| formula | space group | theory | result |
|---|---|---|---|
| RbFeF6 | R-3m | PET-OMat-S (machine-learned potential) | volume of the unit cell (hexagonal axes, 24 atoms) 399.1 Å³; volume per atom 16.63 Å³ |
| Fe4Zr5Si3 | C2 | MACE-MPA-0 (machine-learned potential) | unit cell volume (Z = 2) 429.0 Å³ |
| CaMg3Ta2N6 | P1, no. 1 | r²SCAN | conventional cell volume 167.8 Å³; number of formula units Z 1 |
| Ag12Al5Sn | P-62m, no. 189 | GGA-PBEsol | unit cell volume 299.5 Å³; number of formula units Z 1 |
| Hf2CoSn | P21/m, no. 11 | GGA-PBEsol | volume of the conventional unit cell (Z = 2) 151.8 Å³ |
| Cd5Zn3S7Te | Cm, no. 8 | GGA-PBEsol | unit cell volume 753.3 Å³; number of atoms in the cell 32 |
| WPt3 | P63/mmc, no. 194 | r²SCAN | conventional cell volume (8 atoms) 122.2 Å³; volume per atom 15.28 Å³ |
| Lu2Ge2O7 (lutetium digermanate) | C2/m, no. 12 | GGA-PBEsol | unit cell volume 297.7 Å³; number of formula units Z 2 |
| TiO2 (titanium(IV) oxide) | P3121, no. 152 | LDA+U | cell volume V (9 atoms) 181.7 Å³ |
| spinel Y2CdSe4 | Fd-3m | PET-MAD-S 1.6 (machine-learned potential) | unit-cell volume 1617 Å³; number of atoms in the cell 56 |
| TaVB4 | P6/mmm | r²SCAN | unit-cell volume 50.94 Å³; number of atoms in the cell 6; volume per atom 8.490 Å³ |
| MnIrCoAl | P4/nmm, no. 129 | r²SCAN | volume of the unit cell 103.2 Å³; number of formula units Z 2; volume per atom 12.90 Å³ |